Simulation summary

1. WRhPt in I4mm, (100) surface, 5.5 Å film: GGA-PBEsol WF 4.67 eV
2. SrCa2LaIr in P4/mmm, (110) surface, ending in SrLaIr over 2 Ca: r²SCAN WF 2.81 eV
3. HfFeAl intermetallic in Cmcm, orthorhombic, (101) face: r²SCAN WF 4.12 eV
4. Ta3Mo intermetallic in P4/nmm, tetragonal, (001) face, 13.0 Å film: GGA-PBEsol WF 4.03 eV